Calculated properties

We ran r2SCAN meta-GGA on CsCa(N3)3·H2O (P-1) and found that its ΔEf is -0.38 eV/atom. We ran r2SCAN meta-GGA on AgAu4Sb (Cmmm) and found that its ΔEf is 0.05 eV/atom. When CORb (I4/mmm) is calculated with r2SCAN meta-GGA, the ΔEf is -0.96 eV/atom. When Ge2LaYZn2 (P63/mmc) is calculated with r2SCAN meta-GGA, the ΔEf is -0.81 eV/atom.